Calculated properties

A (111) slab of L12 Mn3Ir (Pm-3m) was studied in r²SCAN (remark: on (111), with the saddle 0.02 eV below the gas), where its H2O dissociation barrier starting from the gas-phase molecule at the r2SCAN level equals 0.00 eV.